Computed values

InPt2Zr [Pmmn] / r²SCAN / density of states at the Fermi level 0.56 per eV per atom
BaInMg2Pt [I4mm] / r²SCAN / real part of the dielectric function at 633 nm -8.3 / imaginary part of the dielectric constant at a wavelength of 633 nm 10